Simulation summary

Crystal	Symmetry	Theory	Result
Sc6NiMgO12	R-3	r²SCAN	volume of the unit cell (hexagonal axes) 676.8 Å³; number of atoms in the cell 60
CrGeTe4	Imma	r²SCAN+rVV10	cell volume V (Z = 4) 665.3 Å³; volume per atom 27.72 Å³
MgCd3SeSTe2	Pm	r²SCAN	volume of the conventional unit cell 243.3 Å³; number of formula units Z 1
WFeO4Cl	P4/nmm	r²SCAN+U+rVV10	unit cell volume 229.0 Å³; number of atoms in the cell 14; volume per atom 16.36 Å³
Zn3Si2As6H4	Fdd2	r²SCANh	volume of the conventional unit cell 2212 Å³; number of atoms in the cell 120; volume per atom 18.43 Å³
Cu2Nb2O7	P-1	r²SCAN+U	volume of the unit cell (Z = 2) 288.0 Å³; volume per atom 13.09 Å³
Cr2MgSe4	C2/m	r²SCAN	unit-cell volume 292.0 Å³; number of atoms in the cell 14; volume per atom 20.86 Å³
Mg4Bi2Te3I2	P-3m1	optB86b-vdW	cell volume V 341.4 Å³; number of atoms in the cell 11
CrTlP2O7	P2_1/c	r²SCAN+U	cell volume 587.4 Å³; number of atoms in the cell 44; volume per atom 13.35 Å³
TaNb3C4	Pm-3m	PET-MAD-S 1.6 (machine-learned potential)	unit cell volume 90.26 Å³; number of formula units Z 1
AlMo3Zr2	R-3m	r²SCAN	unit cell volume (hexagonal axes, Z = 3) 322.6 Å³
Al4InP5	R3m	r²SCAN	cell volume V (hexagonal axes, 30 atoms) 645.7 Å³
Cu2La3	Fmmm	MACE-MPA-0 (machine-learned potential)	volume of the unit cell (Z = 4) 536.5 Å³
VZrHfGeO8	I-4	MACE-MPA-0 (machine-learned potential)	cell volume 259.4 Å³; number of formula units Z 2
Cu2STe	R3m	GGA-PBEsol	conventional cell volume (hexagonal axes, 24 atoms) 480.6 Å³
BZT (Ta2ZnBa3O9)	-	r²SCAN	unit-cell volume (Z = 1) 206.2 Å³
Cu4SiGeTe6	Cm	r²SCAN	volume of the unit cell 634.2 Å³; number of formula units Z 2
Hg3BeS4	I-42m	GGA-PBEsol	unit-cell volume 349.6 Å³; number of atoms in the cell 16
Sc2OSe2	Ibam	r²SCAN	conventional cell volume 363.4 Å³; number of formula units Z 4
Sn4Rh3	R-3m	r²SCAN	unit-cell volume (hexagonal axes, Z = 3) 421.6 Å³
Ti19N20	Pmmm	r²SCAN	unit-cell volume (Z = 2) 749.6 Å³; volume per atom 9.610 Å³
GaCl3	C2/m	HSE	volume of the unit cell 582.6 Å³; number of atoms in the cell 16; volume per atom 36.41 Å³
Ir2Os3V9B22	P-6m2	r²SCAN	unit cell volume 311.4 Å³; number of formula units Z 1
SnSi4Ge2C	Pm	r²SCAN	unit cell volume (Z = 1) 156.0 Å³
BiCdAsO5	P-1	MACE-MPA-0 (machine-learned potential)	unit-cell volume 247.0 Å³; number of formula units Z 2; volume per atom 15.43 Å³
TaTiK2O6	Fm-3m	MS2	conventional cell volume (40 atoms) 498.8 Å³
Li24B3As3P8O32	P321	r²SCAN+rVV10	volume of the unit cell (70 atoms) 763.7 Å³
TaPt2Se4STe	Cm	rVV10	unit cell volume (18 atoms) 416.5 Å³; volume per atom 23.14 Å³
Ag4SrP2	R-3m	r²SCAN+SOC	conventional cell volume (hexagonal axes) 416.9 Å³; number of formula units Z 3; volume per atom 19.85 Å³
ZnSiSb2	I-42d	HSE	cell volume (Z = 4) 441.1 Å³
chalcopyrite CuTlSe2	-	revPBE	unit cell volume 441.0 Å³; number of formula units Z 4
Mn3Sc2Si	P6_3/mmc	r²SCAN	cell volume (12 atoms) 193.4 Å³; volume per atom 16.12 Å³